First-principles data

compound & space group & functional & remark & result \\
\hline
BiVSe4 & C2/m & HSE06+D3(BJ) & another spin order may be lower & net magnetic moment 0.79 μB per formula unit \\
CuWBa$_{2}$O$_{6}$ & I4/mmm & GGA-PBEsol & other calculations of this phase find no net moment & net magnetic moment 0.86 μB per formula unit \\
LuLa$_{3}$ & Pm$\bar{3}$m & r²SCAN+rVV10 & - & M$_{tot}$ per f.u. 0.00 μB \\
Zn$_{3}$MgS$_{4}$ & R3m & r²SCAN & - & net magnetic moment 0.00 μB/formula unit \\
K2MgGe4 & Fddd & r²SCAN & - & magnetic moment 0.00 μB/formula unit \\
RuPbO$_{3}$ & Pm$\bar{3}$m & PW91 & another spin order may be lower & magnetic moment 1.49 μB per formula unit \\
Cu$_{3}$Bi$_{4}$CaO$_{12}$ & Im$\bar{3}$ & r²SCAN+U & - & net moment per formula unit 0.00 μB \\
CdNa$_{2}$F$_{4}$ & Pbam & r²SCAN+rVV10 & - & magnetic moment 0.00 μB per formula unit \\
NdSF & P4/nmm & PBEsol+SOC & other calculations of this phase find no net moment & net moment 2.96 μB/formula unit \\
MnBaTeO$_{6}$ & P$\bar{3}$1c & r²SCAN & - & magnetic moment 0.00 μB per formula unit \\
Ce$_{2}$SrO$_{4}$ & Fd$\bar{3}$m & r²SCAN & the magnetic order is undecided & total magnetic moment 2.00 μB per formula unit \\
Mo$_{2}$UO$_{8}$ & Pban & r²SCAN & - & net moment 0.00 μB/formula unit \\
Co$_{3}$SeSn$_{2}$Te & R3m & GGA-PBEsol & another spin order may be lower & total magnetic moment 0.64 μB/formula unit \\
InI$_{3}$ & C2/m & r²SCAN & - & total spin moment per formula unit 0.00 μB \\
Ba$_{6}$Sb$_{2}$PS & P2$_{1}$/c & r²SCAN+rVV10 & - & total magnetic moment per formula unit 0.99 μB \\
ScAs$_{3}$Se$_{6}$ & Pm & r²SCAN+rVV10 & - & total magnetic moment 0.00 μB per formula unit \\
SnVS$_{4}$ & P2/m & DFT-LDA & - & net magnetic moment 0.50 μB per formula unit \\
Hf2NiRh4Pt & P4/mmm & r²SCAN & - & total spin moment 0.00 μB/formula unit \\
Pt$_{3}$Cs$_{2}$Te$_{4}$ & Fmmm & r²SCAN+rVV10 & - & net magnetisation 0.00 μB per formula unit \\
VMo2TaO8 & P3m1 & rev-vdW-DF2 & another spin order may be lower & total spin moment 1.12 μB per formula unit \\
WCo4Pd5 & Cmmm & r²SCAN & the magnetic order is undecided & magnetic moment 8.10 μB per formula unit \\
MnFe$_{3}$ & P2/m & LDA (VWN) & another spin order may be lower & magnetic moment 6.96 μB per formula unit \\
Co$_{2}$Te & Cmcm & rev-vdW-DF2 & - & magnetic moment 2.14 μB/formula unit \\
AlMn$_{2}$NiLi$_{2}$O$_{8}$ & P2$_{1}$ & r²SCAN+U & - & M$_{tot}$ per f.u. 0.00 μB \\